| crystal | space group | theory | result |
|---|---|---|---|
| Ga₂Ca₆NF | Fm3̄m | DFT-r2SCAN | gallium site moment 0.13 μB |
| ZrYSb | I4/mmm | r²SCAN+rVV10 | yttrium site moment 0.08 μB; zirconium site moment 0.07 μB |
| LiNaSbCl₆ | P3̄1c | r²SCAN+rVV10 | antimony site moment 0.19 μB; chlorine site moment 0.11 μB |
| GaSc₃CN | P3̄m1 | DFT-r2SCAN | carbon site moment 0.14 μB |
| Pu₃Ca₅N₈ | R3̄m | DFT-r2SCAN | plutonium site moment 3.35 μB |
| NiGdO₃ | R3̄c | r²SCAN+U | nickel site moment 1.17 μB; oxygen site moment -0.08 μB |
| CuCs₃Br₅ | Ibam | r²SCAN+rVV10 | copper site moment 0.53 μB |
| BiYCa | I4/mmm | r²SCAN+rVV10 | yttrium site moment 0.39 μB |
| SnCo₂U₂ | P4/mbm | DFT-r2SCAN | uranium site moment 1.85 μB; cobalt site moment -0.93 μB; tin site moment -0.03 μB |
| Ru₂Ga₂Cu₃CaO₁₂ | Pn3̄ | r²SCAN+U | copper site moment -0.62 μB; ruthenium site moment 1.48 μB; oxygen site moment 0.06 μB |
| PuRb₃O₄ | P2/c | r²SCAN+U | plutonium site moment 2.79 μB |
| VCoPt14 | P4/mmm | DFT-r2SCAN | vanadium site moment -1.25 μB; cobalt site moment 2.30 μB |
| VMn₃Ag₃S₈ | R3̄m | DFT-r2SCAN | silver site moment -0.05 μB; manganese site moment 3.76 μB; vanadium site moment 1.60 μB |